Compound, Space group, Functional, Result
B2 LiAu, -, DFT (PBE), cell volume (Z = 1) 30.57 Å³
orthorhombic RuB2, -, optB86b-vdW, cell volume (Z = 2) 53.93 Å³; volume per atom 8.989 Å³
B20 CoSi, P213, DFT-LDA, cell volume 82.92 Å³; number of formula units Z 4; volume per atom 10.36 Å³
PbSn5Se6, C2/m, HSE06 hybrid DFT, cell volume 656.8 Å³; number of atoms in the cell 24; volume per atom 27.37 Å³
GaAl3N2P2, Cm, r2SCAN meta-GGA, cell volume 240.1 Å³; number of formula units Z 2
Ta24Os5Au3, C222, r2SCAN meta-GGA, cell volume (64 atoms) 1105 Å³
ScInN2, R-3m, r2SCAN meta-GGA, "cell volume (hexagonal axes, 24 atoms) 289.6 Å³; volume per atom 12.07 Å³"
SnGe2Se2Te, P3m1, PET-OMAD-S (machine-learned potential), cell volume 148.5 Å³; number of formula units Z 1; volume per atom 24.75 Å³
NaSbO2, C2/c, r2SCAN meta-GGA, cell volume 247.2 Å³; number of atoms in the cell 16
Pb4SnSe5, I4/mmm, DFT (PBEsol), cell volume 557.7 Å³; number of atoms in the cell 20
VMo2, C2/m, r2SCAN meta-GGA, cell volume (Z = 4) 177.4 Å³
GaCl2Br, C2/m, r2SCAN+D3(BJ), cell volume (Z = 4) 488.6 Å³